{"compound": "β-SrSi2", "space_group": "I41/amd", "method": "PBEsol", "cell volume (12 atoms) [Å³]": 264.3}
{"compound": "Ba2PdCuN", "space_group": "P4/mmm", "method": "r2SCAN", "conventional cell volume [Å³]": 117.9, "number of atoms in the cell": 5}
{"compound": "Na2In3Cl5", "space_group": "C2/m", "method": "PBEsol", "conventional cell volume (20 atoms) [Å³]": 533.6}
{"compound": "NbCr2Si6", "space_group": "C222", "method": "r2SCAN", "conventional cell volume (18 atoms) [Å³]": 229.0}
{"compound": "SrZn2MoN4", "space_group": "P212121", "method": "r2SCAN", "unit-cell volume [Å³]": 446.7, "number of formula units Z": 4}
{"compound": "Y3Sc3P2As3Sb", "space_group": "Cm", "method": "PET-OMat-S (machine-learned potential)", "cell volume (Z = 2) [Å³]": 550.4}
{"compound": "palladium triphosphide", "space_group": "Im-3", "method": "r2SCAN", "unit-cell volume [Å³]": 547.5, "number of formula units Z": 8, "volume per atom [Å³]": 17.11}
{"compound": "CaSn3GeO9", "space_group": "C2", "method": "PBEsol", "cell volume (Z = 2) [Å³]": 400.8}
{"compound": "In3Te2", "space_group": "R-3m", "method": "PBEsol", "unit cell volume (hexagonal axes, 15 atoms) [Å³]": 445.1, "volume per atom [Å³]": 29.68}
{"compound": "La5N4As", "space_group": "C2/m", "method": "PBE+D3", "volume of the conventional unit cell [Å³]": 416.0, "number of formula units Z": 2, "volume per atom [Å³]": 20.80}
{"compound": "SrAl2O4", "space_group": "P6322", "method": "r2SCAN+rVV10", "cell volume V [Å³]": 193.6, "number of formula units Z": 2}
{"compound": "Ni6Al2O9", "space_group": "P-31m", "method": "HSE06", "cell volume [Å³]": 155.7, "number of atoms in the cell": 17}
{"compound": "Cs2TlTaSe4", "space_group": "I-42m", "method": "MACE-MPA-0 (machine-learned potential)", "unit cell volume (Z = 2) [Å³]": 607.6, "volume per atom [Å³]": 37.97}
{"compound": "KBeScTe3", "space_group": "Cmcm", "method": "r2SCAN", "unit cell volume [Å³]": 724.8, "number of formula units Z": 4}
{"compound": "Pd8GaTe2", "space_group": "P-1", "method": "PET-OMAD-S (machine-learned potential)", "cell volume V [Å³]": 179.8, "number of formula units Z": 1}
{"compound": "CmSiBO5", "space_group": "P31", "method": "r2SCAN", "volume of the conventional unit cell (24 atoms) [Å³]": 265.4}
{"compound": "Al2PAs", "space_group": "P-4m2", "method": "PBEsol", "unit cell volume [Å³]": 86.62, "number of atoms in the cell": 4}
{"compound": "NdNiB5O10", "space_group": "P21/c", "method": "r2SCAN", "cell volume V [Å³]": 619.5, "number of formula units Z": 4, "volume per atom [Å³]": 9.110}
{"compound": "NiCuGaGe", "space_group": "Pmc21", "method": "r2SCAN", "unit cell volume (Z = 2) [Å³]": 110.2}
{"compound": "Ca2PF", "space_group": "R-3m", "method": "r2SCAN", "unit cell volume (hexagonal axes, 12 atoms) [Å³]": 250.4}
{"compound": "Pr2BiTe", "space_group": "I41/amd", "method": "r2SCAN+rVV10", "volume of the conventional unit cell (16 atoms) [Å³]": 539.5}
{"compound": "Ca2W3O8", "space_group": "Cm", "method": "r2SCAN+U", "volume of the conventional unit cell [Å³]": 328.1, "number of formula units Z": 2}
{"compound": "anatase TiO2", "space_group": "I41/amd", "method": "CHGNet 0.3.0 (machine-learned potential)", "unit cell volume [Å³]": 140.6, "number of formula units Z": 4, "volume per atom [Å³]": 11.72}
{"compound": "Li2BeSiS4", "space_group": "I-4", "method": "r2SCAN", "cell volume V (Z = 2) [Å³]": 284.8}
{"compound": "CoPdB", "space_group": "Ima2", "method": "PBEsol", "unit-cell volume [Å³]": 120.1, "number of atoms in the cell": 12, "volume per atom [Å³]": 10.01}
{"compound": "CdGe2O5", "space_group": "P-1", "method": "HSE06", "conventional cell volume (16 atoms) [Å³]": 181.1, "volume per atom [Å³]": 11.32}
{"compound": "ScInSe2", "space_group": "R-3m", "method": "r2SCAN", "unit cell volume (hexagonal axes) [Å³]": 306.8, "number of formula units Z": 3}
{"compound": "Ag9GaSn2", "space_group": "P-3m1", "method": "PBEsol", "volume of the unit cell (12 atoms) [Å³]": 211.7}
{"compound": "TiSi4C5", "space_group": "P3m1", "method": "r2SCAN+D3(BJ)", "unit-cell volume (Z = 1) [Å³]": 107.6, "volume per atom [Å³]": 10.76}
{"compound": "zinc tin trioxide", "space_group": "C2/m", "method": "PW91", "volume of the conventional unit cell (Z = 4) [Å³]": 255.7}
{"compound": "rocksalt lutetium monoselenide", "space_group": "Fm-3m", "method": "PBEsol", "unit cell volume [Å³]": 170.9, "number of formula units Z": 4}
{"compound": "La5Si3", "space_group": "I4/mcm", "method": "PBEsol", "unit cell volume (32 atoms) [Å³]": 851.2}